Simulation summary

Within r2SCAN meta-GGA, hexagonal AgBaP (space group P-6m2, no. 187) is found to have a S at 298.15 K of 121.62 J/(mol K).